Rb2Se3 (No. 36), (010) facet, Se-terminated, with 2 Se beneath, from the bulk band edges
functional: r2SCAN+rVV10
surface ionization energy: 4.8 eV